Simulation summary

Calculations on an ultrathin sheet of hafnium molybdenum tin selenide HfMoSn2Se8 in C2/m, monoclinic (2-layer) with r2SCAN+rVV10 (remark: not the ground state) yield a cleavage energy E_cl of 0.32 J/m^2.

With DFT (r2SCAN), we obtain for η-Ti3Cu3O (remark: metallic, and in good metals electrons carry most of the heat) a ratio of bulk to shear moduli (K/G) of 2.03, a longitudinal elastic wave velocity (v_l) of 6.44 km s⁻¹, a speed of sound (transverse waves) of 3.51 km s⁻¹, a mean sound velocity v_m of 3.92 km s⁻¹, a θ_Debye of 503 K and a minimum phonon thermal conductivity of 1.4 W/(m K).

Calculations on chromium(III) chloride in C2/m, monoclinic with DFT (r2SCAN) yield a formation energy of -1.53 eV atom⁻¹. As measured, it has a formation enthalpy of -136.2 kcal/mol (violet form).

Calculations on intermetallic LaAg2Zn5 in Immm, orthorhombic with DFT (r2SCAN) yield a plasma frequency of 5.47 eV, a Fermi velocity v_F (rms) of 6.89 ×10⁵ m/s, an interconnect figure of merit ρλ of 11.9 ×10⁻¹⁶ Ω m², an ω_p,min of 4.27 eV, a max. plasma freq. of 6.24 eV and a product of bulk resistivity and mean free path (ρ_0λ) along the optimal axis of 8.84 ×10⁻¹⁶ Ω m².

With DFT (r2SCAN), we obtain for the cobalt platinum nickel silicide CoPtNiSi3 in Pmm2, orthorhombic (biaxially strained by -0.5% in the (100) plane) a mean density of states in a window of roughly ±0.2 eV centred on E_F of 0.521 states/eV per atom, an elastic strain energy of 0.241 meV/atom and an average of the two in-plane principal stresses (tension taken as positive) of -0.418 GPa.

Calculations on intermetallic InSn3(11-20) in P-6m2, hexagonal (8.2 Å thick film) with DFT (PBEsol) yield a mean nearest-neighbor separation of 3.115 Å, a slab thickness between the outermost nuclei of 6.341 Å and a minimum interatomic distance of 3.098 Å.

With hybrid DFT (HSE06), we obtain for the (010) surface of BaCrP2O7 in P-1 (ending in 2 O over Cr, from the bulk band edges) a VBM depth below vacuum of 5.68 eV.

With DFT (r2SCAN), we obtain for NaLiSiF6 in P312, trigonal a calculated electronic band gap of 8.88 eV.